First-principles data

BaIr<sub>4</sub>In<sub>2</sub>Sn<sub>4</sub> intermetallic (No. 121); r2SCAN; ⟨V<sub>Bader</sub>⟩(Ba) 24.6 Å^3; ⟨V<sub>Bader</sub>⟩(Ir) 23.2 Å^3; ⟨V<sub>Bader</sub>⟩(In) 20.4 Å^3; ⟨V<sub>Bader</sub>⟩(Sn) 21.6 Å^3
Sc8In (I4/mmm); r2SCAN; ⟨V<sub>Bader</sub>⟩(Sc) 21.1 Å^3; ⟨V<sub>Bader</sub>⟩(In) 40.8 Å^3
strontium tantalum niobium oxide SrTa<sub>2</sub>Nb<sub>2</sub>O<sub>6</sub> (No. 123); r2SCAN; ⟨V<sub>Bader</sub>⟩(Sr) 16.8 Å^3; ⟨V<sub>Bader</sub>⟩(Ta) 11.7 Å^3; ⟨V<sub>Bader</sub>⟩(Nb) 13.2 Å^3; ⟨V<sub>Bader</sub>⟩(O) 12.2 Å^3
La<sub>4</sub>ScGa<sub>5</sub> intermetallic (No. 123); r2SCAN; ⟨V<sub>Bader</sub>⟩(La) 24.5 Å^3; ⟨V<sub>Bader</sub>⟩(Sc) 12.9 Å^3; ⟨V<sub>Bader</sub>⟩(Ga) 27.9 Å^3
TiV<sub>2</sub>Sn intermetallic (No. 40); r2SCAN; ⟨V<sub>Bader</sub>⟩(Ti) 12.2 Å^3; ⟨V<sub>Bader</sub>⟩(V) 14.5 Å^3; ⟨V<sub>Bader</sub>⟩(Sn) 24.9 Å^3
strontium copper antimonide Sr<sub>3</sub>Cu<sub>2</sub>Sb<sub>4</sub> (No. 12); r2SCAN+rVV10; ⟨V<sub>Bader</sub>⟩(Sr) 20.6 Å^3; ⟨V<sub>Bader</sub>⟩(Cu) 20.2 Å^3; ⟨V<sub>Bader</sub>⟩(Sb) 38.4 Å^3
Zr<sub>2</sub>V<sub>3</sub>W intermetallic (No. 166); r2SCAN; ⟨V<sub>Bader</sub>⟩(Zr) 15.8 Å^3; ⟨V<sub>Bader</sub>⟩(V) 15.3 Å^3; ⟨V<sub>Bader</sub>⟩(W) 25.1 Å^3
CrMnIrGa intermetallic (No. 216); r2SCAN; ⟨V<sub>Bader</sub>⟩(Cr) 11.2 Å^3; ⟨V<sub>Bader</sub>⟩(Mn) 10.8 Å^3; ⟨V<sub>Bader</sub>⟩(Ir) 21.0 Å^3; ⟨V<sub>Bader</sub>⟩(Ga) 12.2 Å^3
yttrium zirconium iron boride YZrFe<sub>8</sub>B<sub>2</sub> (No. 191); r2SCAN; ⟨V<sub>Bader</sub>⟩(Y) 14.2 Å^3; ⟨V<sub>Bader</sub>⟩(Zr) 14.2 Å^3; ⟨V<sub>Bader</sub>⟩(Fe) 13.2 Å^3; ⟨V<sub>Bader</sub>⟩(B) 9.4 Å^3
As<sub>2</sub>S<sub>3</sub> (arsenious sulfide) (No. 166); r2SCAN+rVV10; ⟨V<sub>Bader</sub>⟩(As) 15.4 Å^3; ⟨V<sub>Bader</sub>⟩(S) 23.7 Å^3
Ca<sub>2</sub>Al<sub>7</sub> intermetallic (No. 166); r2SCAN; ⟨V<sub>Bader</sub>⟩(Ca) 14.8 Å^3; ⟨V<sub>Bader</sub>⟩(Al) 21.7 Å^3
Ca<sub>8</sub>Cu<sub>2</sub>Zn intermetallic (No. 8); r2SCAN; ⟨V<sub>Bader</sub>⟩(Ca) 22.4 Å^3; ⟨V<sub>Bader</sub>⟩(Cu) 57.5 Å^3; ⟨V<sub>Bader</sub>⟩(Zn) 61.1 Å^3
Th<sub>6</sub>Si<sub>2</sub>PTe<sub>3</sub> (No. 12); r2SCAN+rVV10; ⟨V<sub>Bader</sub>⟩(Th) 24.9 Å^3; ⟨V<sub>Bader</sub>⟩(Si) 29.4 Å^3; ⟨V<sub>Bader</sub>⟩(P) 27.6 Å^3; ⟨V<sub>Bader</sub>⟩(Te) 37.8 Å^3
YZr<sub>4</sub>Zn<sub>5</sub> intermetallic (No. 123); r2SCAN; ⟨V<sub>Bader</sub>⟩(Y) 17.0 Å^3; ⟨V<sub>Bader</sub>⟩(Zr) 17.1 Å^3; ⟨V<sub>Bader</sub>⟩(Zn) 21.1 Å^3
Pd<sub>2</sub>Cu<sub>13</sub> intermetallic (No. 2); r2SCAN; ⟨V<sub>Bader</sub>⟩(Pd) 15.4 Å^3; ⟨V<sub>Bader</sub>⟩(Cu) 11.4 Å^3
MnAuSn<sub>2</sub> intermetallic (No. 164); r2SCAN; ⟨V<sub>Bader</sub>⟩(Mn) 14.2 Å^3; ⟨V<sub>Bader</sub>⟩(Au) 24.6 Å^3; ⟨V<sub>Bader</sub>⟩(Sn) 24.5 Å^3
Tl3La3US8 (R-3m); r2SCAN+rVV10; ⟨V<sub>Bader</sub>⟩(Tl) 32.2 Å^3; ⟨V<sub>Bader</sub>⟩(La) 21.5 Å^3; ⟨V<sub>Bader</sub>⟩(U) 19.8 Å^3; ⟨V<sub>Bader</sub>⟩(S) 32.4 Å^3
rubidium scandium protactinium telluride Rb<sub>3</sub>Sc<sub>2</sub>PaTe<sub>6</sub> (No. 12); r2SCAN+rVV10; ⟨V<sub>Bader</sub>⟩(Rb) 29.3 Å^3; ⟨V<sub>Bader</sub>⟩(Sc) 12.6 Å^3; ⟨V<sub>Bader</sub>⟩(Pa) 24.0 Å^3; ⟨V<sub>Bader</sub>⟩(Te) 47.3 Å^3
sodium chromium tin sulfide Na<sub>3</sub>Cr<sub>3</sub>SnS<sub>8</sub> (No. 166); r2SCAN; ⟨V<sub>Bader</sub>⟩(Na) 9.2 Å^3; ⟨V<sub>Bader</sub>⟩(Cr) 9.8 Å^3; ⟨V<sub>Bader</sub>⟩(Sn) 14.1 Å^3; ⟨V<sub>Bader</sub>⟩(S) 27.5 Å^3
MnPd<sub>3</sub>Cu<sub>2</sub> intermetallic (No. 164); r2SCAN; ⟨V<sub>Bader</sub>⟩(Mn) 10.5 Å^3; ⟨V<sub>Bader</sub>⟩(Pd) 16.5 Å^3; ⟨V<sub>Bader</sub>⟩(Cu) 11.3 Å^3
HfSn<sub>2</sub> intermetallic (No. 70); r2SCAN; ⟨V<sub>Bader</sub>⟩(Hf) 16.8 Å^3; ⟨V<sub>Bader</sub>⟩(Sn) 25.1 Å^3
LiAcSiO<sub>4</sub> (No. 62); r2SCAN; ⟨V<sub>Bader</sub>⟩(Li) 3.1 Å^3; ⟨V<sub>Bader</sub>⟩(Ac) 21.4 Å^3; ⟨V<sub>Bader</sub>⟩(Si) 2.8 Å^3; ⟨V<sub>Bader</sub>⟩(O) 16.1 Å^3
C<sub>12</sub>H<sub>11</sub>ClN<sub>2</sub>O (No. 4); r2SCAN+rVV10; ⟨V<sub>Bader</sub>⟩(C) 10.0 Å^3; ⟨V<sub>Bader</sub>⟩(H) 5.9 Å^3; ⟨V<sub>Bader</sub>⟩(O) 16.6 Å^3; ⟨V<sub>Bader</sub>⟩(N) 14.0 Å^3; ⟨V<sub>Bader</sub>⟩(Cl) 29.7 Å^3
LaNiPN (P4/nmm); r2SCAN; ⟨V<sub>Bader</sub>⟩(La) 19.2 Å^3; ⟨V<sub>Bader</sub>⟩(Ni) 11.6 Å^3; ⟨V<sub>Bader</sub>⟩(P) 13.1 Å^3; ⟨V<sub>Bader</sub>⟩(N) 14.8 Å^3